Computed values

crystal, space group, method, result
YMgSn, Pnma, r2SCAN, Y spin moment magnitude (with SOC) 0.22 Bohr magnetons; spin contribution to the total magnetic moment with SOC 0.58 μB per formula unit
Cs2Li2PuTe4, C2/m, r²SCAN+rVV10, Pu spin moment magnitude (with SOC) 4.30 Bohr magnetons
PuHfO3, Pnma, r²SCAN+U, Pu spin moment magnitude (with SOC) 4.86 Bohr magnetons
Sc6PuO12, R-3, r²SCAN+U, Pu spin moment magnitude (with SOC) 1.90 Bohr magnetons; spin contribution to the total magnetic moment with SOC 1.88 μB per formula unit
Hf3Fe2Cu, P4/mmm, r2SCAN, Fe spin moment magnitude (with SOC) 1.41 Bohr magnetons
Tl2PbNpI8, P2/m, r²SCAN+U, Np spin moment magnitude (with SOC) 3.04 Bohr magnetons
VRhPtZn, P4mm, r2SCAN, V spin moment magnitude (with SOC) 1.07 Bohr magnetons
Mn3Pt12Si, P4/mmm, r2SCAN, Mn spin moment magnitude (with SOC) 4.07 Bohr magnetons; spin contribution to the total magnetic moment with SOC 13.84 μB per formula unit
EuMnBi2, I4/mmm, r²SCAN+rVV10, Eu spin moment magnitude (with SOC) 6.87 Bohr magnetons; Mn spin moment magnitude (with SOC) 4.23 Bohr magnetons
BaHgUBr6, P-31c, r²SCAN+rVV10, U spin moment magnitude (with SOC) 1.82 Bohr magnetons; spin contribution to the total magnetic moment with SOC 1.88 μB per formula unit
Fe2Pt8Zn, C2/m, r2SCAN, Fe spin moment magnitude (with SOC) 3.42 Bohr magnetons; spin contribution to the total magnetic moment with SOC 8.55 μB per formula unit
TlFeBr4, I41/amd, r²SCAN+U+rVV10, Fe spin moment magnitude (with SOC) 3.87 Bohr magnetons
TiPo, P63/mmc, r2SCAN, Ti spin moment magnitude (with SOC) 1.58 Bohr magnetons
BiGa2CrO6, C2/c, r²SCAN+U, Cr spin moment magnitude (with SOC) 2.44 Bohr magnetons
La4IrO7, C2/m, r2SCAN, Ir spin moment magnitude (with SOC) 0.12 Bohr magnetons; spin contribution to the total magnetic moment with SOC 0.25 μB per formula unit
MnPtGa, P-6m2, r2SCAN, Mn spin moment magnitude (with SOC) 4.08 Bohr magnetons; Pt spin moment magnitude (with SOC) 0.18 Bohr magnetons; spin contribution to the total magnetic moment with SOC 4.16 μB per formula unit